Calculated properties

| Compound | Space group | Functional | Result |
|---|---|---|---|
| Cs2RbScF6 | Fm-3m, cubic | BLYP | cell volume V (Z = 4) 859.9 Å³; volume per atom 21.50 Å³ |
| indium metal | Im-3m, cubic | DFT-LDA | cell volume V (2 atoms) 49.88 Å³ |
| CaU2O7 | R-3m, rhombohedral | r2SCAN meta-GGA | cell volume V (hexagonal axes) 382.8 Å³; number of atoms in the cell 30; volume per atom 12.76 Å³ |
| lutetium orthoniobate | P2/c, monoclinic | r2SCAN meta-GGA | cell volume V (Z = 2) 141.4 Å³ |